According to r²SCAN, GeSn3Sr2Zn4 in P-4m2, No. 115 has a formation enthalpy of -0.39 eV/atom.

At the r²SCAN level, MnPt2Zn8 in Immm shows a formation enthalpy of -0.32 eV/atom.

At the r²SCAN level, NiPb3Tm5 in P6_3/mcm, No. 193 shows a formation enthalpy of -0.64 eV/atom.

According to r²SCAN, AlCaY in P6_3/mmc, No. 194 has a formation enthalpy of -0.28 eV/atom.

At the optB86b-vdW level, BrCY in C2/m, No. 12 shows a formation enthalpy of -1.18 eV/atom.

At the HSE06 level, C5HfSi2W2 in R3m, No. 160 shows a formation enthalpy of 0.29 eV/atom.

At the r²SCAN level, B2BeC2 in Pbcn, No. 60 shows a formation enthalpy of -0.04 eV/atom.

At the HSE06+D3(BJ) level, Hf2O6Ti in P-3m1, No. 164 shows a formation enthalpy of -3.19 eV/atom.